Sr4SiGeO8 (F222, No. 22); rigid-ion Morse (force field); unit cell volume: 904.6 Å³; number of formula units Z: 4
GdLuO3 (Pnma, No. 62); DFT (r2SCAN); unit cell volume (20 atoms): 274.8 Å³
FeCo2Sn (P4/mmm); DFT (LDA) (remark: doubtful: it relaxed to a cell whose proportions differ from the given one's by over 8%); volume of the conventional unit cell: 49.08 Å³; number of atoms in the cell: 4
Ti7N6 (R-3, No. 148); DFT (r2SCAN); unit cell volume (hexagonal axes, 39 atoms): 397.0 Å³
Li4Tl2BiSb (P63/mmc, No. 194); r2SCAN+rVV10; volume of the unit cell: 354.7 Å³; number of formula units Z: 2
Co3Ga4 (Amm2, No. 38); DFT (r2SCAN); cell volume: 355.3 Å³; number of formula units Z: 4
pyrite-type RhS2; DFT-PBE; unit cell volume: 190.2 Å³; number of atoms in the cell: 12
FeTiF6 (C2, No. 5); r2SCAN+U; cell volume V: 407.7 Å³; number of formula units Z: 4